ordered BaTe0.5Se0.375S0.125 in R-3m was studied in r2SCAN+rVV10, where its vibrational free energy at 50 K equals 16 meV/atom, its vibrational free energy at 100 K equals 8 meV/atom, its vibrational free energy at 200 K equals -23 meV/atom, its vibrational free energy at 298 K equals -66 meV/atom, its vibrational free energy at 600 K equals -243 meV/atom and its vibrational free energy at 1000 K equals -537 meV/atom.

TaW2Se2S4 in P3m1 was studied in r2SCAN+rVV10, where its zz component of the Ta electric-field-gradient tensor in its principal axis system equals -16.9 ×10²¹ V/m², its EFG asymmetry parameter η at the Ta site equals 0.00, its magnitude of the Ta quadrupole coupling constant equals 1295 MHz and its max. NQR freq. (Ta) equals 278 MHz.